Calculated properties

r2SCAN meta-GGA gives NaMg4Pd5 (P4/mmm) a ρλ figure of merit along the worst transport axis of 16.9 ×10⁻¹⁶ Ω m².

r2SCAN meta-GGA predicts that Mn₂₂GeC₆ (P1̄, No. 2) has a ρλ figure of merit along the worst transport axis of 54.8 ×10⁻¹⁶ Ω m².

r²SCAN+rVV10 gives Y₄SnSbTe₂ (P2/m, No. 10) a ρλ figure of merit along the worst transport axis of 30.8 ×10⁻¹⁶ Ω m².

r2SCAN meta-GGA predicts that Sr₂AuIn (P4/mmm, No. 123) has a ρλ figure of merit along the worst transport axis of 19.3 ×10⁻¹⁶ Ω m².

r2SCAN meta-GGA gives Ti₃RhPtIn₃ (P6̄, No. 174) a ρλ figure of merit along the worst transport axis of 49.9 ×10⁻¹⁶ Ω m² and a spin polarization of the current of 3 %.

r2SCAN meta-GGA predicts that BaIrIn₆ (P4/mmm, No. 123) has a ρλ figure of merit along the worst transport axis of 30.1 ×10⁻¹⁶ Ω m².

r2SCAN meta-GGA predicts that Sr₃Pd₄Al₄ (Immm, No. 71) has a ρλ figure of merit along the worst transport axis of 31.6 ×10⁻¹⁶ Ω m².

r2SCAN meta-GGA gives Ta4FeP (P4/mcc) a ρλ figure of merit along the worst transport axis of 61.1 ×10⁻¹⁶ Ω m².

r²SCAN+rVV10 predicts that BaSbP (P2₁/m, No. 11) has a ρλ figure of merit along the worst transport axis of 368 ×10⁻¹⁶ Ω m².

r2SCAN meta-GGA gives Hf2Cu2Ga3 (Cmcm) a ρλ figure of merit along the worst transport axis of 43.8 ×10⁻¹⁶ Ω m².

r2SCAN meta-GGA gives SrPd₂SnSb (P4/nmm, No. 129) a ρλ figure of merit along the worst transport axis of 16.9 ×10⁻¹⁶ Ω m².

r2SCAN meta-GGA gives Ir₃Zn₄ (P6₃/m, No. 176) a ρλ figure of merit along the worst transport axis of 20.5 ×10⁻¹⁶ Ω m².

r2SCAN meta-GGA gives Ca₄SiAs (P4/mmm, No. 123) a ρλ figure of merit along the worst transport axis of 33.5 ×10⁻¹⁶ Ω m².

r2SCAN meta-GGA predicts that V₂Cr₃ (I4/mmm, No. 139) has a ρλ figure of merit along the worst transport axis of 20.7 ×10⁻¹⁶ Ω m².

r2SCAN meta-GGA gives Re₃Tc (P6₃/mmc, No. 194) a ρλ figure of merit along the worst transport axis of 6.79 ×10⁻¹⁶ Ω m².

r2SCAN meta-GGA gives Y2Pt4ZnSi3 (P-4m2) a ρλ figure of merit along the worst transport axis of 29.4 ×10⁻¹⁶ Ω m².